Simulation summary

Negative charge carriers (e⁻) in Sn<sub>3</sub>Ca<sub>2</sub>O<sub>8</sub> in C2/m, no. 12 was studied in r2SCAN + SOC, where its absolute Seebeck coefficient S(T = 900 K) at doping level N = 1e+18 cm⁻³ equals -512 μV/K, its absolute Seebeck coefficient S(T = 900 K) at doping level N = 1e+19 cm⁻³ equals -316 μV/K and its absolute Seebeck coefficient S(T = 900 K) at doping level N = 1e+20 cm⁻³ equals -139 μV/K. Within HSE06 + SOC, holes in HfTi2N4 in Cmcm is found to have an absolute Seebeck coefficient S(T = 900 K) at doping level N = 1e+18 cm⁻³ of -11 μV/K, an absolute Seebeck coefficient S(T = 900 K) at doping level N = 1e+19 cm⁻³ of -8 μV/K, an absolute Seebeck coefficient S(T = 900 K) at doping level N = 1e+20 cm⁻³ of 24 μV/K and an absolute Seebeck coefficient S(T = 900 K) at doping level N = 1e+21 cm⁻³ of 86 μV/K. Within r2SCAN + SOC, mobile holes (h⁺) in ordered CdSe<sub>0.25</sub>S<sub>0.75</sub> in Pmn2<sub>1</sub>, no. 31 is found to have an absolute Seebeck coefficient S(T = 900 K) at doping level N = 1e+18 cm⁻³ of 722 μV/K, an absolute Seebeck coefficient S(T = 900 K) at doping level N = 1e+19 cm⁻³ of 524 μV/K, an absolute Seebeck coefficient S(T = 900 K) at doping level N = 1e+20 cm⁻³ of 329 μV/K and an absolute Seebeck coefficient S(T = 900 K) at doping level N = 1e+21 cm⁻³ of 150 μV/K. Within r2SCAN + SOC, mobile holes (h⁺) in PdK<sub>2</sub>P<sub>2</sub> in Cmcm, no. 63 (remark: The undoped crystal's own electrons and holes change the coefficient by 10 μV/K or more up to 10¹⁸ per cm³ at 900 K, and the second set's often at heavier doping and lower temperature too. Those values hang on the gap, and on giving electrons and holes the same relaxation time. r2SCAN usually makes a gap too narrow. HSE06 gives these bands a gap of 1.77 eV) is found to have an absolute Seebeck coefficient S(T = 900 K) at doping level N = 1e+18 cm⁻³ of 496 μV/K, an absolute Seebeck coefficient S(T = 900 K) at doping level N = 1e+19 cm⁻³ of 512 μV/K, an absolute Seebeck coefficient S(T = 900 K) at doping level N = 1e+20 cm⁻³ of 317 μV/K and an absolute Seebeck coefficient S(T = 900 K) at doping level N = 1e+21 cm⁻³ of 113 μV/K. Within HSE06 + SOC, mobile holes (h⁺) in Na<sub>2</sub>Ba<sub>2</sub>B<sub>10</sub>O<sub>19</sub>H<sub>2</sub> in C2, no. 5 (remark: The holes are so heavy that they may hop rather than move in bands, which the calculation assumes) is found to have an absolute Seebeck coefficient S(T = 900 K) at doping level N = 1e+18 cm⁻³ of 765 μV/K, an absolute Seebeck coefficient S(T = 900 K) at doping level N = 1e+19 cm⁻³ of 567 μV/K, an absolute Seebeck coefficient S(T = 900 K) at doping level N = 1e+20 cm⁻³ of 368 μV/K and an absolute Seebeck coefficient S(T = 900 K) at doping level N = 1e+21 cm⁻³ of 161 μV/K. Negative charge carriers (e⁻) in α-calcium dihydride was studied in HSE06 + SOC, where its absolute Seebeck coefficient S(T = 900 K) at doping level N = 1e+18 cm⁻³ equals -714 μV/K, its absolute Seebeck coefficient S(T = 900 K) at doping level N = 1e+19 cm⁻³ equals -516 μV/K, its absolute Seebeck coefficient S(T = 900 K) at doping level N = 1e+20 cm⁻³ equals -320 μV/K and its absolute Seebeck coefficient S(T = 900 K) at doping level N = 1e+21 cm⁻³ equals -142 μV/K. Within r2SCAN + SOC, negative charge carriers (e⁻) in Ru<sub>2</sub>B<sub>3</sub> in P6<sub>3</sub>/mmc, no. 194 (remark: The undoped crystal's own electrons and holes change the coefficient by 10 μV/K or more up to 10²¹ per cm³ at 300 K, up to 10²¹ at 600 K and up to 10²¹ at 900 K, and the second set's often at heavier doping and lower temperature too. Those values, of which some even have their sign reversed, hang on the overlap, and on giving electrons and holes the same relaxation time. r2SCAN can close a real gap) is found to have an absolute Seebeck coefficient S(T = 900 K) at doping level N = 1e+21 cm⁻³ of 5 μV/K. Within HSE06, mobile holes (h⁺) in holmium orthoniobate in C2/c, no. 15 is found to have an absolute Seebeck coefficient S(T = 900 K) at doping level N = 1e+18 cm⁻³ of 802 μV/K, an absolute Seebeck coefficient S(T = 900 K) at doping level N = 1e+19 cm⁻³ of 604 μV/K, an absolute Seebeck coefficient S(T = 900 K) at doping level N = 1e+20 cm⁻³ of 407 μV/K and an absolute Seebeck coefficient S(T = 900 K) at doping level N = 1e+21 cm⁻³ of 221 μV/K. Electrons in Bi4As2S3 in P-3m1 was studied in HSE06 + SOC, where its absolute Seebeck coefficient S(T = 900 K) at doping level N = 1e+20 cm⁻³ equals -91 μV/K. Electrons in Ba3Ti2O7 in Fmm2 was studied in r2SCAN + SOC, where its absolute Seebeck coefficient S(T = 900 K) at doping level N = 1e+18 cm⁻³ equals -713 μV/K, its absolute Seebeck coefficient S(T = 900 K) at doping level N = 1e+19 cm⁻³ equals -515 μV/K, its absolute Seebeck coefficient S(T = 900 K) at doping level N = 1e+20 cm⁻³ equals -317 μV/K and its absolute Seebeck coefficient S(T = 900 K) at doping level N = 1e+21 cm⁻³ equals -130 μV/K. Negative charge carriers (e⁻) in BeCd<sub>3</sub>Se<sub>4</sub> in P-43m, no. 215 was studied in HSE06 + SOC, where its absolute Seebeck coefficient S(T = 900 K) at doping level N = 1e+18 cm⁻³ equals -396 μV/K, its absolute Seebeck coefficient S(T = 900 K) at doping level N = 1e+19 cm⁻³ equals -207 μV/K and its absolute Seebeck coefficient S(T = 900 K) at doping level N = 1e+20 cm⁻³ equals -71 μV/K. Within r2SCAN + SOC, negative charge carriers (e⁻) in Ga<sub>2</sub>Cu<sub>2</sub>Te<sub>3</sub>Se in C2, no. 5 (remark: The undoped crystal's own electrons and holes change the coefficient by 10 μV/K or more up to 10¹⁸ per cm³ at 900 K, and the second set's often at heavier doping and lower temperature too. Those values hang on the gap, and on giving electrons and holes the same relaxation time. r2SCAN usually makes a gap too narrow. HSE06 gives these bands a gap of 1.19 eV) is found to have an absolute Seebeck coefficient S(T = 900 K) at doping level N = 1e+18 cm⁻³ of -361 μV/K, an absolute Seebeck coefficient S(T = 900 K) at doping level N = 1e+19 cm⁻³ of -313 μV/K and an absolute Seebeck coefficient S(T = 900 K) at doping level N = 1e+20 cm⁻³ of -181 μV/K.